DFT results

- TaMo3Se4S2Te2 [Cm]: r2SCAN+D3(BJ) mean distance from Se to its 3 nearest neighbours 2.546 Å, mean distance from S to its 3 nearest neighbours 2.418 Å